With r2SCAN with HSE06's shift, we obtain for amorphous Zr76Ta13Nb11 oxide (remark: a learned potential made the glass) a theoretical band gap energy by the Tauc method of 4.699 eV and a refractive index (633 nm) of 2.175.

With r2SCAN with HSE06's shift, we obtain for non-crystalline Hf₀.₈₄Al₀.₁₆O₁.₉₂ (remark: a learned potential made the glass) a theoretical band gap energy by the Tauc method of 5.490 eV and a refractive index (633 nm) of 2.049.

With r2SCAN with HSE06's shift, we obtain for non-crystalline Hf₀.₃₉Zr₀.₃₂Al₀.₂₉O₁.₈₅₅ (remark: a learned potential made the glass) a theoretical band gap energy by the Tauc method of 5.436 eV and a refractive index (633 nm) of 2.013.

With r2SCAN with HSE06's shift, we obtain for non-crystalline HfAlLaOxNy (Hf:Al:La = 50:29:21, O:N = 89:11) (remark: a learned potential made the glass) a theoretical band gap energy by the Tauc method of 4.277 eV and a refractive index (633 nm) of 2.051.

With r2SCAN with HSE06's shift, we obtain for amorphous Ge35As15Sb13Te37 (remark: a learned potential made the glass; this method failed a lab check: Tauc gap, between like materials) a theoretical band gap energy by the Tauc method of 0.406 eV.

Calculations on non-crystalline As₆Ga₉Ge₃₆Se₄₉ with r2SCAN with HSE06's shift (remark: a learned potential made the glass; this method failed a lab check: Tauc gap, between like materials) yield a theoretical band gap energy by the Tauc method of 0.984 eV.

With r2SCAN with HSE06's shift, we obtain for non-crystalline Ge₅Se₈₅Te₁₀ (remark: a learned potential made the glass; this method failed a lab check: Tauc gap, between like materials) a theoretical band gap energy by the Tauc method of 1.380 eV.

With r2SCAN with HSE06's shift, we obtain for non-crystalline Si₀.₈₉P₀.₁₁O₂.₀₅₅ (remark: a learned potential made the glass) a theoretical band gap energy by the Tauc method of 7.935 eV and a refractive index (633 nm) of 1.491.

Calculations on non-crystalline Al₀.₇₈Hf₀.₂₂O₁.₆₁ with r2SCAN with HSE06's shift (remark: a learned potential made the glass) yield a theoretical band gap energy by the Tauc method of 5.879 eV and a refractive index (633 nm) of 1.789.

With r2SCAN with HSE06's shift, we obtain for amorphous Si54Al31P15 oxide (remark: a learned potential made the glass) a theoretical band gap energy by the Tauc method of 6.988 eV and a refractive index (633 nm) of 1.501.

Calculations on non-crystalline Ge₂₂Sb₂₀Se₁₀Te₄₈ with r2SCAN with HSE06's shift (remark: a learned potential made the glass; this method failed a lab check: Tauc gap, between like materials) yield a theoretical band gap energy by the Tauc method of 0.749 eV.

Calculations on amorphous Si oxynitride with 32% N with r2SCAN with HSE06's shift (remark: a learned potential made the glass) yield a theoretical band gap energy by the Tauc method of 5.46 eV and a refractive index (633 nm) of 1.664.